{"compound": "cobalt nickel silicide CoNi₃Si₂", "space_group": "#31", "method": "r2SCAN", "unit cell volume [Å³]": 126.7, "number of formula units Z": 2, "volume per atom [Å³]": 10.56}
{"compound": "Li₅B₂H₂", "space_group": "#187", "method": "r2SCAN", "conventional cell volume (Z = 1) [Å³]": 105.5}
{"compound": "KBaPSe4", "space_group": "Pnma", "method": "r2SCAN+rVV10", "volume of the conventional unit cell [Å³]": 865.2, "number of atoms in the cell": 28}
{"compound": "intermetallic Mn₃FeNi₁₂", "space_group": "#123", "method": "LDA", "unit cell volume (Z = 1) [Å³]": 165.1}
{"compound": "Be2MoI2Cl5", "space_group": "Pc", "method": "r2SCAN+U", "unit cell volume [Å³]": 606.6, "number of formula units Z": 2, "volume per atom [Å³]": 30.33}
{"compound": "NaGaIn2Cl6", "space_group": "R-3", "method": "r2SCAN", "unit cell volume (hexagonal axes) [Å³]": 779.6, "number of atoms in the cell": 30, "volume per atom [Å³]": 25.99}
{"compound": "magnesium phosphide MgP₂", "space_group": "#92", "method": "r2SCAN", "conventional cell volume [Å³]": 553.7, "number of atoms in the cell": 24, "volume per atom [Å³]": 23.07}
{"compound": "FeNi6Al", "space_group": "P4/mmm", "method": "r2SCAN", "conventional cell volume [Å³]": 87.36, "number of formula units Z": 1}
{"compound": "Sb₂Ga₃P₅", "space_group": "#160", "method": "PBEsol", "unit-cell volume (hexagonal axes) [Å³]": 692.4, "number of formula units Z": 3}
{"compound": "PdS₂O₅", "space_group": "#15", "method": "rev-vdW-DF2", "volume of the unit cell (32 atoms) [Å³]": 464.3}
{"compound": "W5Mo", "space_group": "Cmmm", "method": "N12", "unit cell volume (12 atoms) [Å³]": 188.6}
{"compound": "gold silver fluoride AuAgF₆", "space_group": "#149", "method": "LDA", "volume of the conventional unit cell [Å³]": 106.2, "number of atoms in the cell": 8, "volume per atom [Å³]": 13.27}